First-principles data

DFT (r2SCAN) predicts that Pb<sub>4</sub>KCs<sub>3</sub> (Cmcm) has a volume of the unit cell of 1572 Å³, a number of formula units Z of 4 and a volume per atom of 49.13 Å³.
DFT (PBE) predicts that CdZn11 (Pmm2) has a volume of the unit cell of 188.0 Å³ and a number of formula units Z of 1.
optB88-vdW gives O (Cmcm) a volume of the unit cell of 92.49 Å³ and a number of atoms in the cell of 8.
PET-OMat-S+D3(BJ) (machine-learned potential) predicts that CdSb<sub>2</sub>S<sub>4</sub> (C2/m) has a volume of the unit cell (28 atoms) of 656.8 Å³.
DFT (r2SCAN) predicts that BiZnNa (P6<sub>3</sub>mc) has a volume of the unit cell (6 atoms) of 146.6 Å³.
PBE+D3(BJ) gives Hf<sub>2</sub>S<sub>3</sub>Se (P3m1) (remark: doubtful) a volume of the unit cell of 135.8 Å³ and a number of formula units Z of 1.
r2SCAN+rVV10 predicts that Pb<sub>2</sub>STe (Pmn2<sub>1</sub>) has a volume of the unit cell of 246.9 Å³ and a number of formula units Z of 2.
DFT (r2SCAN) predicts that Ca<sub>2</sub>PF (R-3m) has a volume of the unit cell (hexagonal axes, 12 atoms) of 250.4 Å³.